Calculated properties

Compound; Space group; Theory; Calculated band gap [eV]
Fr2H4Pt; I4/mmm; r2SCAN+rVV10; 2.44
MgHfIrAl; F-43m; hybrid DFT (HSE06); 1.52